First-principles data

compound  theory  γ_int [J/m²]
SiGe (110) covered by TiN  r²SCAN  1.93
c-BN (001) covered by AuPb₂  r²SCAN  5.07